C15H10ClNO2 (P-1) / r2SCAN+rVV10 / V/N: 10.2 Å^3/atom